Computed values

dolerophanite (Cu2O5S) by DFT-r2SCAN => first-neighbor distance r(S–O) 1.46 Å, first-neighbor distance r(Cu–O) 1.88 Å
trigonal O8SrTiV2 (P-3m1, No. 164) by DFT-r2SCAN => Bader volume averaged over Sr sites 17.5 Å³, Bader volume averaged over Ti sites 6.8 Å³, Bader volume averaged over V sites 7.6 Å³, Bader volume averaged over O sites 16.5 Å³
monoclinic CuSe2Y (C2/m, No. 12), native Y interstitial, at the allowed chemical potentials that minimize its formation energy by r2SCAN with HSE06 band edges (remark: further charges may be stable) => ΔHf (EF = E_VBM + Eg/2) 3.55 eV
tetragonal ordered AlAs0.75Sb0.25 (P-4m2, No. 115) by DFT-r2SCAN => hole effective mass (harmonic mean over directions) 0.259 m_e
orthorhombic AgIn5Sc6 (Cmmm, No. 65) by DFT-r2SCAN => elastic shear modulus 35.4 GPa, tensile modulus 91.5 GPa, Poisson's ratio ν 0.29, density 6.02 g/cm3, inverse volume compressibility 74.0 GPa, A^U 1.9
zinc-blende AlP (F-43m, No. 216) by AFQMC on cohesion (with the RPA's size correction) => E_coh (AFQMC) 4.31 eV per atom, relative correlation contribution to the cohesive energy 38 % [measured: cohesive energy 197.6 kcal/mol]
Na2Pa2O5Cl2 (I4/mmm) by r2SCAN shifted to the HSE06 gap => photon energy at which the direct absorption coefficient reaches 1 μm⁻¹ 5.11 eV, theoretical excess of the optical onset over the energy gap 0.46 eV, photon energy at which the direct absorption coefficient reaches 10 μm⁻¹ 5.53 eV, direct optical absorption coefficient α at λ = 589 nm 0.00 per μm, ideal solar cell efficiency η (thickness L = 0.5 μm, direct absorption) 0.0 %
KAu2PSe4 (I222), at 3 GPa by BEEF-vdW => atomic volume 26.3 A^3/atom
rhombohedral K4La3PuTe8 (R-3m, No. 166) by r2SCAN+rVV10 => Bader volume averaged over K sites 22.6 Å³, Bader volume averaged over La sites 23.8 Å³, Bader volume averaged over Pu sites 23.9 Å³, Bader volume averaged over Te sites 52.7 Å³
rhombohedral RhSiSr2 (R3m, No. 160) by r2SCAN+rVV10 => wavelength of the reflectance dip 510 nm, reflectance at the dip 41 %
Hf3TaN3 (R3m), on the lattice of Hf3ZrN3 by DFT-r2SCAN => min. optical phonon freq. at Γ (imag. as negative) 58.33 cm-1
β-PbO (Pbcm), interstitial Pb by r2SCAN+rVV10 with HSE06 band edges (remark: further charges may be stable) => (+4/+3) thermodynamic transition level above the valence band edge 0.48 eV, (+4/+3) thermodynamic transition level below the conduction band edge 2.48 eV, (+3/+2) thermodynamic transition level above the valence band edge 0.61 eV, (+3/+2) thermodynamic transition level below the conduction band edge 2.35 eV, (+2/+1) thermodynamic transition level above the valence band edge 2.05 eV, (+2/+1) thermodynamic transition level below the conduction band edge 0.91 eV
cubic GaIrMgTi (F-43m, No. 216), calculated at 300 K by DFT-r2SCAN => lattice thermal conductivity κL 8.5 W/m·K, monoisotopic lattice thermal conductivity 8.6 W/m·K, lattice thermal conductivity of a polycrystal with 100 nm grains 6.1 W/m·K, lattice thermal diffusivity 3.3 mm²/s, volumetric heat capacity at constant volume 2.53 MJ/(m³ K), heat-capacity-weighted anharmonic linewidth (% of frequency) 1.1
Ba2ZnMoO6 (Fm-3m), Co on Zn's site, in the growth that favours it most by r2SCAN with HSE06 band edges (remark: further charges may be stable) => ΔHf (EF = E_VBM + Eg/2) -0.24 eV
In2N (I-42d) by DFT-r2SCAN => magnetization M 0.00 μB per atom
cubic H2Ta (Fm-3m, No. 225), (111) face, 10.4 Å thick film by r2SCAN+SOC => theoretical VBM–CBM gap 0.00 eV